We ran r2SCAN on LaCuOSe [P4/nmm] and found that its conventional cell volume is 145.1 Å³ and its number of formula units Z is 2. We ran rev-vdW-DF2 on trigonal SiZrSnS₆ [P3m1, trigonal] and found that its cell volume is 183.1 Å³ and its number of atoms in the cell is 9. When AlSbSiS [P3m1] is calculated with r2SCAN+rVV10, the unit cell volume (Z = 1) is 102.2 Å³ and the volume per atom is 25.55 Å³. When monoclinic Ti₂YSrO₆ [Pc, monoclinic] is calculated with r2SCAN+U, the cell volume V (20 atoms) is 236.4 Å³. When cubic UN₂ [Fm3̄m, cubic] is calculated with PBEsol, the unit cell volume is 142.6 Å³ and the number of atoms in the cell is 12. When orthorhombic AlB₃N₃Sb [Pmm2, orthorhombic] is calculated with vdW-DF-C09, the unit-cell volume (Z = 1) is 138.9 Å³. When tetragonal PbFe₆Ge [P4/mmm, tetragonal] is calculated with r2SCAN, the cell volume (Z = 1) is 108.3 Å³ and the volume per atom is 13.54 Å³. We ran PBEsol on zinc-blende GaP [F-43m] and found that its unit cell volume is 160.6 Å³ and its number of atoms in the cell is 8. We ran r2SCAN on cubic TlNi₄Ce [F4̄3m, cubic] and found that its unit cell volume (Z = 4) is 354.5 Å³. When hexagonal SnAl₂CdO₆ [P6̄m2, hexagonal] is calculated with r2SCAN, the unit-cell volume (10 atoms) is 122.5 Å³ and the volume per atom is 12.25 Å³. We ran PBEsol on orthorhombic MgBaLi₄Si₂ [Pmm2, orthorhombic] and found that its unit cell volume (Z = 1) is 163.6 Å³. We ran PET-MAD-S 1.6 (machine-learned potential) on trigonal Zn₂SnPbTe₄ [P3m1, trigonal] and found that its cell volume V (8 atoms) is 288.1 Å³. When alpha-Ta is calculated with LDA, the unit cell volume (2 atoms) is 34.37 Å³. We ran r2SCAN on monoclinic Hf₂Sc₃N₄ [C2/m, monoclinic] and found that its unit cell volume is 230.4 Å³ and its number of formula units Z is 2. When tetragonal FeCrB₂ [I4₁md, tetragonal] is calculated with PBE, the unit cell volume (16 atoms) is 131.8 Å³ and the volume per atom is 8.239 Å³. When 1T-IrTe₂ is calculated with vdW-DF-cx, the cell volume (Z = 1) is 71.97 Å³.